First-principles data

Q: What does r²SCAN with HSE06 band edges give for the point defect Oᵢ in Ca(OH)Cl (calcium hydroxide chloride) in P6₃mc (remark: further charges may be stable)?
A: The zero-phonon line for hole capture in charge state -2 is 3.59 eV, the relaxation energy for hole capture in charge state -2 is 1.53 eV, the average vibrational quantum for hole capture by a center of charge -2 is 42 meV, the lower-bound estimate of the Huang–Rhys parameter S for hole trapping in charge state -2 is 36.4 and the luminescence band maximum for radiative capture of a hole by the defect with charge -2 is 2.06 eV.